Computed values

Crystal, Space group, System, Theory, Remark, Result
Mg3Nb6O11, "P-3m1, #164", "(10-10) slab, half a plane of O termination above MgO, from the bulk band edges", DFT-HSE06, -, surface electron affinity 3.08 eV
O8SeTe3, "P-1, #2", "(100) slab, O termination above O and Te, from the bulk band edges", DFT-HSE06, -, surface electron affinity 3.10 eV
tetragonal yttrium oxide fluoride, -, "(001) slab, F termination above Y, from the bulk band edges", DFT-HSE06, -, surface electron affinity 5.37 eV
O7SbSc3, "C2221, #20", "(001) slab, 2 O termination above ScSb, from the bulk band edges", DFT-r2SCAN, -, surface electron affinity 2.65 eV
MgS, R3m, "(11-20) surface, ending in MgS over MgS, from the bulk band edges", DFT-HSE06, -, surface electron affinity 2.70 eV
YAl3N4, Cm, "(010) surface, ending in YAl3N4 over YAl3N4, from the bulk band edges", DFT-r2SCAN, -, surface electron affinity 1.03 eV
Bi2BrHoO4, "P4/mmm, #123", "(102) slab, O termination above O and Bi, from the bulk band edges", DFT-HSE06, 4f levels left out, surface electron affinity 4.00 eV
indium trichloride (InCl3), -, "Ti_In in a sheet, sublattice concentration 1/8", DFT-HSE06, -, electron affinity 4.39 eV
strontium metavanadate (SrV2O6), "C2/c, #15", "(100) slab, half a plane of O termination above O, V, half a plane of O and Sr, from the bulk band edges", DFT-r2SCAN, -, surface electron affinity 5.18 eV
Au2BaSiTe4, "I222, #23", "(010) slab, 2 Te termination above BaAu2Si, from the bulk band edges", r²SCAN+rVV10, -, surface electron affinity 4.52 eV
β-zinc molybdenum oxide, -, "(111) slab, O termination above O, from the bulk band edges", DFT-HSE06, -, surface electron affinity 5.07 eV
Br2CdCl2Rb2, "I4/mmm, #139", "(001) slab, 8.4 Å slab", DFT-HSE06, -, surface electron affinity 2.48 eV
O5TaV, "P21/c, #14", "(10-1) slab, O termination above O, O, V, V, O and TaO3, from the bulk band edges", DFT-HSE06, -, surface electron affinity 6.31 eV
lanthanum pyrosilicate (La2Si2O7), "C2/m, #12", "(31-1) slab, Si termination above LaO, from the bulk band edges", DFT-HSE06, -, surface electron affinity 0.47 eV
YAlN2, Pna21, "(010) surface, 7.0 Å film", DFT-r2SCAN, -, surface electron affinity 1.64 eV
Ag6BaF12, "R-3m, #166", "(10-11) slab, half a plane of BaF2 termination above F, from the bulk band edges", DFT-HSE06, -, surface electron affinity 5.93 eV